Simulation summary

As1 Fe2 P1 Se2 (P2<sub>1</sub>)
functional: PBEsol
cell volume V (Z = 2): 177.3 Å³

Be5 Fe1 (P-3m1)
functional: r2SCAN
cell volume V: 101.3 Å³
number of formula units Z: 2
volume per atom: 8.440 Å³

Ge1 Pt3 Sr1 (Cmcm)
functional: r2SCAN
unit-cell volume: 387.0 Å³
number of formula units Z: 4

Br1 Cl3 Ti2 (Pmn2<sub>1</sub>)
functional: r2SCAN+U+rVV10
unit cell volume: 290.6 Å³
number of formula units Z: 2

Nb1 Si2 Ta1 (P4/mmm)
functional: PET-MAD-S 1.6 (machine-learned potential)
unit cell volume: 66.83 Å³
number of formula units Z: 1

V5Pt4Ga (P4/mmm)
functional: r2SCAN
unit cell volume (Z = 1): 142.4 Å³

cubic GaMo<sub>4</sub>S<sub>8</sub>
functional: r2SCAN
conventional cell volume: 938.1 Å³
number of formula units Z: 4
volume per atom: 18.04 Å³

As3 Ga1 In3 Sb1 (Pmm2)
functional: SCAN0
cell volume (8 atoms): 220.8 Å³

C5 Hf2 V2 W1 (R-3m)
functional: MACE-MPA-0 (machine-learned potential)
cell volume V (hexagonal axes): 317.8 Å³
number of formula units Z: 3
volume per atom: 10.59 Å³

alpha-LiGaO<sub>2</sub>
functional: r2SCAN+D3(BJ)-ATM
unit cell volume (hexagonal axes): 104.5 Å³
number of formula units Z: 3

rock-salt TiN (Fm-3m)
functional: PBEsol
unit-cell volume: 74.43 Å³
number of formula units Z: 4

In3 K3 O8 Os1 (R-3m)
functional: r2SCAN
unit-cell volume (hexagonal axes, Z = 3): 679.9 Å³
volume per atom: 15.11 Å³

Al1 B4 Co1 (Cmmm)
functional: r2SCAN
unit cell volume: 194.6 Å³
number of formula units Z: 4

Ir1 Ta1 Te4 (C2/m)
functional: HSE06+D3
volume of the conventional unit cell (24 atoms): 585.4 Å³
volume per atom: 24.39 Å³

Hg1 La2 Pd4 Zn3 (C222)
functional: MACE-MPA-0 (machine-learned potential)
unit cell volume: 411.1 Å³
number of formula units Z: 2

O8 W2 Zr1 (P-3m1)
functional: rev-vdW-DF2
volume of the conventional unit cell (Z = 1): 181.9 Å³